DFT results

| formula | symmetry | case | theory | frequency below which heat is carried in 100 nm grains (50%) [cm-1] | frequency below which heat is carried in 100 nm grains (90%) [cm-1] |
|---|---|---|---|---|---|
| SrHBr | P4/nmm | at 300 K | r²SCAN | 81 | 115 |
| Cu2PdO4 | P-1, #2 | at 600 K | r²SCAN | 97 | 229 |